r2SCAN meta-GGA run on Ca3Au (space group Pnma) finished: magnetic moment = 0.00 μB/formula unit
r2SCAN meta-GGA run on InNbTaC (space group P-3m1) finished: magnetic moment = 0.00 μB/formula unit
DFT (PBEsol) run on Cu2SrAs2 (space group I4/mmm) finished: magnetic moment = 0.00 μB/formula unit
r2SCAN meta-GGA run on KMg2V4Si8O24 (space group P2) (remark: the magnetic order is undecided) finished: magnetic moment = 0.06 μB/formula unit
r2SCAN meta-GGA run on Al2PbS4 (space group I422) finished: magnetic moment = 0.00 μB/formula unit
PBE+D4 run on tolbachite (CuCl2) (space group C2/m) (remark: other calculations of this phase find no net moment) finished: magnetic moment = 1.00 μB/formula unit
DFT (PBEsol) run on Fe6Co4NiPd (space group C2/m) (remark: another spin order may be lower) finished: magnetic moment = 24.46 μB/formula unit
r2SCAN meta-GGA run on Co9AuSn2 (space group P-3m1) (remark: another spin order may be lower) finished: magnetic moment = 14.64 μB/formula unit
r2SCAN meta-GGA run on RbAgSe (space group P4/nmm) finished: magnetic moment = 0.00 μB/formula unit
HSEsol run on cubic perovskite SRO (remark: doubtful) finished: magnetic moment = 2.16 μB/formula unit
r2SCAN meta-GGA run on Ir2CaGe2 (space group I4/mmm) finished: magnetic moment = 0.00 μB/formula unit
r2SCAN meta-GGA run on Ti20CrAl11 (space group P4/mmm) finished: magnetic moment = 0.00 μB/formula unit
r2SCAN meta-GGA run on Ti4Y2Ba6O17 (space group P63/mmc) finished: magnetic moment = 0.00 μB/formula unit
r2SCAN+rVV10 run on Pt2InTe3 (space group P-3m1) finished: magnetic moment = 0.00 μB/formula unit
r2SCAN+rVV10 run on InZnAgSe3 (space group C2221) finished: magnetic moment = 0.00 μB/formula unit
r2SCAN+rVV10 run on V9Te8 (space group P1) finished: magnetic moment = 0.00 μB/formula unit